Computed values

| Crystal | Space group | Method | Remark | Net magnetic moment [μB/formula unit] |
|---|---|---|---|---|
| MnPt2Ni9 | P-3m1 | PBEsol+SOC | another spin order may be lower | 9.17 |
| Sr3GeN3 | R-3 | DFT-r2SCAN | - | 0.00 |
| Zn4BeO5 (zinc beryllium oxide) | P21 | DFT-r2SCAN | - | 0.00 |
| RuNbO4 (ruthenium niobium oxide) | P21/c | r2SCANh | - | 0.00 |
| TiNbS6 (titanium niobium sulfide) | Cm | r2SCAN+D4 | - | 0.00 |
| Fe-Pd-Ni compound Fe2PdNi | P4/mmm | WC | - | 6.47 |
| MgZr2TiN4 (magnesium zirconium titanium nitride) | R-3m | MS2 | - | 0.00 |
| manganese metasilicate clinopyroxene | - | PBE+U | in its own antiferromagnetic order | 0.00 |